First-principles data

crystal, space group, method, result
intermetallic Ti2Mn4Al3, P-3m1, DFT (r2SCAN), unit-cell volume (Z = 1) 127.8 Å³
Zr3TiO8 (zirconium titanium oxide), Pmm2, DFT (PBEsol), unit-cell volume 129.7 Å³; number of atoms in the cell 12
Ba2SrV2O8 (barium strontium vanadium oxide), R3m, r2SCAN+rVV10, unit-cell volume (hexagonal axes) 585.4 Å³; number of atoms in the cell 39
Zr5C4O, Immm, DFT (r2SCAN), unit-cell volume (Z = 2) 258.4 Å³; volume per atom 12.92 Å³